Simulation summary

We ran r2SCAN on TlAl(CO3)2 (R-3) and found that its E_above_hull is 0.0 meV/atom, its E_coh is 5.65 eV/atom, its density is 4.81 g/cm^3 and its E_form (SOC) is -1.836 eV/atom.